Computed values

| formula | symmetry | system | functional | theoretical electronic band gap [eV] |
|---|---|---|---|---|
| γ-CuTi-type ZrAg | - | +3.6% uniaxial deformation along [110], cell otherwise fixed | rVV10 | 0.00 |
| (NH4)3Si4H8Cl3 | P2 | - | HSE | 3.73 |
| Na5Cu4O9 | C2/m | - | r²SCAN | 0.81 |
| rubidium azide | P4/mmm | 4 GPa | DFT-LDA | 3.62 |
| K2CuP | Cmcm | - | PBEsol0 | 2.48 |
| ordered Rb0.5K0.5BeAs | P-3m1 | - | r2SCAN+rVV10 | 1.14 |
| BaMg2Sb2 | P-3m1 | at the lattice parameters of BaMg2Bi2 | HSE06@PBE | 1.40 |
| Ga3Po2Br5 | P1 | - | HSE | 2.25 |